DFT results

Task: estimate the r2SCAN+rVV10 result for a film of rhombohedral alumina(01-12) on trigonal germanium dioxide (10-11).
Answer: d_min (film–substrate) 1.77 angstrom

Task: estimate the r2SCAN+rVV10 result for a film of cubic neodymium monotelluride (100) on cubic aluminum arsenide (100).
Answer: d_min (film–substrate) 2.90 angstrom and interface dipole barrier -1.11 eV